According to r2SCAN, orthorhombic HfNiAs in Pnma has a reflectance at 450 nm of 45 %, a reflectance at 550 nm of 47 %, a reflectance at 633 nm of 49 % and a reflectance at 650 nm of 50 %.

At the r2SCAN level, tetragonal ScHfGe in P4/nmm shows a reflectance at 450 nm of 52 %, a reflectance at 550 nm of 51 %, a reflectance at 633 nm of 48 % and a reflectance at 650 nm of 46 %.

According to r2SCAN, rhombohedral Y4Pt3 in R-3 has a reflectance at 450 nm of 43 %, a reflectance at 550 nm of 54 %, a reflectance at 633 nm of 58 % and a reflectance at 650 nm of 59 %.

At the r2SCAN level, Ta2NbMo in Fm-3m shows a reflectance at 450 nm of 51 %, a reflectance at 550 nm of 49 %, a reflectance at 633 nm of 53 % and a reflectance at 650 nm of 54 %.

According to r²SCAN+rVV10, monoclinic Hf2Te3 in C2/m has a reflectance at 450 nm of 36 %, a reflectance at 550 nm of 37 %, a reflectance at 633 nm of 39 % and a reflectance at 650 nm of 39 %.

According to r2SCAN, monoclinic Sr2AuGaN in P2_1/m has a reflectance at 450 nm of 30 %, a reflectance at 550 nm of 31 %, a reflectance at 633 nm of 39 % and a reflectance at 650 nm of 39 %.

At the r2SCAN level, CaAuSi2 in P21/m shows a reflectance at 450 nm of 50 %, a reflectance at 550 nm of 49 %, a reflectance at 633 nm of 48 % and a reflectance at 650 nm of 48 %.

According to r2SCAN, Ag6SiO4(SeO4) in I41/amd has a reflectance at 450 nm of 19 %, a reflectance at 550 nm of 20 %, a reflectance at 633 nm of 18 % and a reflectance at 650 nm of 18 %.

At the r2SCAN level, orthorhombic MgZn14Ga in Amm2 shows a reflectance at 450 nm of 85 %, a reflectance at 550 nm of 83 %, a reflectance at 633 nm of 81 % and a reflectance at 650 nm of 81 %.

According to r2SCAN, orthorhombic Ho2NiSn6 in Cmmm has a reflectance at 450 nm of 54 %, a reflectance at 550 nm of 57 %, a reflectance at 633 nm of 61 % and a reflectance at 650 nm of 62 %.

At the r2SCAN level, C36 NbZn2 shows a reflectance at 450 nm of 48 %, a reflectance at 550 nm of 54 %, a reflectance at 633 nm of 55 % and a reflectance at 650 nm of 56 %.

At the r2SCAN level, La3Mg4Si4 in Immm shows a reflectance at 450 nm of 49 %, a reflectance at 550 nm of 46 %, a reflectance at 633 nm of 43 % and a reflectance at 650 nm of 43 %.

According to r2SCAN, cubic Pd2AuZn in Fm-3m has a reflectance at 450 nm of 55 %, a reflectance at 550 nm of 59 %, a reflectance at 633 nm of 60 % and a reflectance at 650 nm of 61 %.

At the r2SCAN level, monoclinic La2Ni5B4 in C2/m shows a reflectance at 450 nm of 47 %, a reflectance at 550 nm of 48 %, a reflectance at 633 nm of 51 % and a reflectance at 650 nm of 52 %.

According to r2SCAN, tetragonal Ti4Sn2N in I4/mmm has a reflectance at 450 nm of 48 %, a reflectance at 550 nm of 47 %, a reflectance at 633 nm of 49 % and a reflectance at 650 nm of 49 %.

According to r2SCAN, orthorhombic Sc7Pd2Se2 in Imm2 has a reflectance at 450 nm of 34 %, a reflectance at 550 nm of 41 %, a reflectance at 633 nm of 49 % and a reflectance at 650 nm of 51 %.

According to r2SCAN, hexagonal CaMgGa in P-62m has a reflectance at 450 nm of 61 %, a reflectance at 550 nm of 59 %, a reflectance at 633 nm of 63 % and a reflectance at 650 nm of 63 %.

At the r2SCAN level, monoclinic Y6CS5 in C2/m shows a reflectance at 450 nm of 18 %, a reflectance at 550 nm of 17 %, a reflectance at 633 nm of 58 % and a reflectance at 650 nm of 63 %.

According to r2SCAN, orthorhombic HfTi2Rh5 in Pbam has a reflectance at 450 nm of 59 %, a reflectance at 550 nm of 56 %, a reflectance at 633 nm of 58 % and a reflectance at 650 nm of 58 %.

At the r2SCAN level, monoclinic Fe3Se4 in C2/m shows a reflectance at 450 nm of 37 %, a reflectance at 550 nm of 45 %, a reflectance at 633 nm of 44 % and a reflectance at 650 nm of 44 %.

According to r2SCAN, hexagonal BaNi3Sn2 in P6_3/mmc has a reflectance at 450 nm of 37 %, a reflectance at 550 nm of 43 %, a reflectance at 633 nm of 46 % and a reflectance at 650 nm of 47 %.

According to r2SCAN, orthorhombic La6Zn5Ge in Cmmm has a reflectance at 450 nm of 55 %, a reflectance at 550 nm of 60 %, a reflectance at 633 nm of 61 % and a reflectance at 650 nm of 61 %.

According to r2SCAN, orthorhombic La2GaSi2 in Immm has a reflectance at 450 nm of 52 %, a reflectance at 550 nm of 53 %, a reflectance at 633 nm of 57 % and a reflectance at 650 nm of 57 %.

According to r2SCAN, monoclinic Y2IrGa2 in C2/m has a reflectance at 450 nm of 44 %, a reflectance at 550 nm of 47 %, a reflectance at 633 nm of 49 % and a reflectance at 650 nm of 50 %.